LDA gives SnSi6C (P-42m) a cell volume (8 atoms) of 145.3 Å³.
LDA predicts that CuTiZr (I4mm) has a volume of the conventional unit cell of 97.51 Å³ and a number of atoms in the cell of 6.
r2SCAN+rVV10 predicts that AgC2S2O6F6 (silver(II) trifluoromethanesulfonate) (P-1) has a volume of the unit cell of 224.0 Å³ and a number of atoms in the cell of 17.
Stillinger-Weber (force field) predicts that Zn2Cd2S3Se (P3m1) has a unit cell volume of 365.4 Å³ and a number of atoms in the cell of 16.
rev-vdW-DF2 gives Ga2Ca2SeS4 (P-3m1) a volume of the unit cell (Z = 1) of 210.6 Å³.
LDA gives RhMo3 (Immm) a volume of the unit cell of 117.8 Å³, a number of atoms in the cell of 8 and a volume per atom of 14.73 Å³.
GGA-PBE gives Al6Ga2Fe4Gd (Immm) a conventional cell volume of 381.9 Å³ and a number of atoms in the cell of 26.
GGA-PBEsol gives ZrNiGe (P63mc) a unit cell volume of 93.11 Å³, a number of formula units Z of 2 and a volume per atom of 15.52 Å³.
HSE gives SrCu2Se2 (I4/mmm) a cell volume (10 atoms) of 204.4 Å³.
GGA-PBEsol predicts that MgLi2GeSeS3 (P1) has a conventional cell volume (Z = 1) of 171.5 Å³.
r²SCAN predicts that AgLiB2C2 (P-3m1) has a cell volume V of 52.52 Å³ and a number of formula units Z of 1.
GFN1-xTB (tight binding) gives SnSi7 (P-4m2) a volume of the conventional unit cell of 184.3 Å³ and a number of atoms in the cell of 8.